First-principles data

* Fm-3m NaI(100) on I41/a SrAu2O4(112): r2SCAN+rVV10 with HSE06 band edges valence offset (film less substrate) -0.0254 eV, conduction offset (film less substrate) 1.31 eV
* I-42m Ag2ZnSnS4(001) on Fm-3m ThO2(110): r2SCAN+rVV10 with HSE06 band edges valence offset (film less substrate) 1.68 eV, conduction offset (film less substrate) -3.03 eV
* InP(110)/CuScS₂(112̄0) interface: r2SCAN+rVV10 with HSE06 band edges valence offset (film less substrate) -0.30 eV, conduction offset (film less substrate) -0.77 eV
* MgAs₄(103)/Y₂MoO₆(100) interface, coincidence cell 2: r2SCAN+rVV10 with HSE06 band edges valence offset (film less substrate) 1.98 eV, conduction offset (film less substrate) 0.0548 eV
* Pm-3m ScF3(110) on R-3c AlF3(10-14): r2SCAN+rVV10 with HSE06 band edges valence offset (film less substrate) 0.478 eV, conduction offset (film less substrate) -1.48 eV
* SrBr₂(110)/RbSmSe₂(0001) interface: r2SCAN+rVV10 with HSE06 band edges (remark: 4f levels left out) valence offset (film less substrate) -2.06 eV, conduction offset (film less substrate) 0.94 eV
* AlGaAs₂(112) [zincblende (110)]/InGaAs₂(100) [zincblende (110)] interface, coincidence cell 4: r2SCAN+rVV10 with dielectric-dependent hybrid r2SCAN band edges (remark: not checked against measurements) valence offset (film less substrate) -0.50 eV, conduction offset (film less substrate) 0.77 eV
* CdSnP₂(110)/ZnSnAs₂(110) interface: r2SCAN+rVV10 with HSE06 band edges valence offset (film less substrate) -0.432 eV, conduction offset (film less substrate) 0.124 eV
* MgGeN₂(010)/Bi₂GeO₅(100) interface: r2SCAN+rVV10 with HSE06 band edges valence offset (film less substrate) 0.610 eV, conduction offset (film less substrate) 1.24 eV
* 4H SiC(10-10) on Pnma SrCaSn(100), fit 2: r2SCAN+rVV10 with HSE06 band edges valence offset (film less substrate) -1.67 eV, conduction offset (film less substrate) 0.851 eV
* Ba₂Bi₂O₅(100)/CaCrO₄(100) interface: r2SCAN+rVV10 with HSE06 band edges valence offset (film less substrate) 2.51 eV, conduction offset (film less substrate) 1.67 eV
* SrF₂(111)/rhombohedral InSe(0001) interface: r2SCAN+rVV10 with HSE06 band edges valence offset (film less substrate) -3.88 eV, conduction offset (film less substrate) 4.06 eV
* Ca₃PN(100)/BaGeF₆(112̄0) interface: r2SCAN+rVV10 with HSE06 band edges valence offset (film less substrate) 7.80 eV, conduction offset (film less substrate) 0.864 eV
* CsF(110)/AlInN₂(100) [wurtzite (11-20)] interface: r2SCAN+rVV10 with HSE06 band edges valence offset (film less substrate) -3.65 eV, conduction offset (film less substrate) 1.18 eV
* MgF₂(100)/KBrO₃(112̄0) interface: r2SCAN+rVV10 with HSE06 band edges valence offset (film less substrate) -2.23 eV, conduction offset (film less substrate) 2.62 eV
* Ge(110)/InGaP₂(112) [zincblende (110)] interface, coincidence cell 2: r2SCAN+rVV10 with HSE06 band edges (remark: not checked against measurements) valence offset (film less substrate) 0.95 eV, conduction offset (film less substrate) -0.16 eV